Crystal & Space group & Theory & Calculated excess of the optical onset over the energy gap [eV] & Direct optical absorption onset E$_{onset}$ at 10 μm⁻¹ [eV] & Direct optical absorption coefficient α at λ = 589 nm [per μm] & Theoretical maximum power conversion efficiency of a 0.5 μm thick solar cell from direct absorption [%] \\
\hline
KCuF$_5$ & Imma, orthorhombic & r2SCAN shifted to the HSE06 gap & 0.00 & 2.37 & 0.00 & 15.1 \\
Rb$_2$TlTiI$_6$ & P$\bar{1}$, triclinic & r2SCAN+U+rVV10 shifted to the HSE06 gap & 0.07 & 3.07 & 0.00 & 13.5 \\
Sr$_2$PtO$_4$ & Pbam, orthorhombic & r2SCAN shifted to the HSE06 gap & 0.28 & 4.45 & 0.00 & 6.4 \\
xilingolite (Pb$_3$Bi$_2$S$_6$) & - & r2SCAN+rVV10 shifted to the HSE06 gap & 0.59 & 2.12 & 9.6 & 18.6 \\
K$_3$BiCd$_2$O$_6$ & C2/m, monoclinic & r2SCAN shifted to the HSE06 gap & 0.57 & 3.68 & 0.00 & 4.1 \\
Li3FeRhO5 & P-1 & r2SCAN+U shifted to the HSE06 gap & 0.03 & 1.79 & 44 & 26.6 \\
BaV$_8$O$_{16}$ & P$\bar{1}$, triclinic & r2SCAN+U shifted to the HSE06 gap & 0.11 & 1.46 & 13 & 29.8 \\
Ba2MgBi2 & Cmc21 & r2SCAN shifted to the HSE06 gap with spin–orbit coupling & 0.18 & 1.57 & 31 & 14.5 \\
K$_4$Ac$_3$NpS$_8$ & R$\bar{3}$m, rhombohedral & r2SCAN+rVV10 shifted to the HSE06 gap & 0.11 & 4.41 & 0.00 & 14.5 \\
Rb8As2Se & Immm & r2SCAN+rVV10 shifted to the HSE06 gap & 0.31 & 2.14 & 8.9 & 21.5 \\
K$_2$PdAt$_4$ & P4/mmm, tetragonal & r2SCAN+rVV10 shifted to the HSE06 gap & 1.37 & 2.48 & 0.18 & 5.5 \\
CaSbF$_6$ & R$\bar{3}$, rhombohedral & r2SCAN shifted to the HSE06 gap & 0.16 & 1.70 & 0.00 & 5.8 \\